HSE06 predicts that Al2 U1 (#227) (remark: other calculations of this phase find no net moment) has a magnetic moment of 3.23 μB per formula unit.
r²SCAN+rVV10 gives As1 In4 Sb3 (#121) a magnetic moment of 0.00 μB per formula unit.
r²SCAN gives Cr1 Si1 Ta1 (#62) a net magnetic moment of 0.00 μB per formula unit.
BEEF-vdW predicts that Ag8 Co1 (#139) (remark: another spin order may be lower) has a net magnetic moment of 1.79 μB per formula unit.